First-principles data

According to r2SCAN+rVV10, ML phosphorene contacted by Cd(10-10) has a change of vacuum level on adding the sheet of 0.285 eV.